Simulation summary

InNiBa (2 0 1̄) (C2/m), Ba-terminated, with In beneath by r2SCAN => work function 1.9 eV
CuPtPS₂ (Cmc2₁) by PET-OMAD-S (machine-learned potential) => bulk modulus 127 GPa